Within GGA-PBE, orthorhombic GeSn₃O₈ (Cmmm, no. 65) is found to have a cell volume of 284.9 Å³ and a number of formula units Z of 2.
tetragonal ZrRuAu₂ (P4/mmm, no. 123) was studied in vdW-DF-cx, where its cell volume equals 66.95 Å³ and its number of formula units Z equals 1.
hexagonal CaCdOTe (P6₃mc, no. 186) was studied in HSE, where its cell volume equals 190.8 Å³ and its number of atoms in the cell equals 8.
orthorhombic NaLaZr₂O₆ (Cmmm, no. 65) was studied in GGA-PBE, where its cell volume (Z = 2) equals 277.1 Å³ and its volume per atom equals 13.86 Å³.
chalcopyrite silver indium ditelluride was studied in GGA-PBE, where its cell volume equals 560.3 Å³, its number of atoms in the cell equals 16 and its volume per atom equals 35.02 Å³.
Within r²SCAN, Rh (Fm-3m) is found to have a cell volume of 55.07 Å³, a number of atoms in the cell of 4 and a volume per atom of 13.77 Å³.
Within GGA-PBEsol, tetragonal K₂SbNbO₆ (P4/mmm, no. 123) is found to have a cell volume (Z = 1) of 126.0 Å³.
Within GGA-PBEsol, CoNi2Si6 (Immm) is found to have a cell volume of 228.8 Å³ and a number of atoms in the cell of 18.
tetragonal B₂O₂S (I4₁, no. 80) was studied in r²SCAN, where its cell volume (Z = 4) equals 362.4 Å³.
Ba2Sn3O8 (C2/m) was studied in r²SCAN, where its cell volume (Z = 2) equals 421.6 Å³ and its volume per atom equals 16.21 Å³.
Lu2AlSi2 (Immm) was studied in AM05, where its cell volume (10 atoms) equals 185.1 Å³ and its volume per atom equals 18.51 Å³.
Within PET-OMat-S (machine-learned potential), rhombohedral AuAg₅Cl₆ (R3, no. 146) is found to have a cell volume (hexagonal axes, Z = 3) of 980.3 Å³.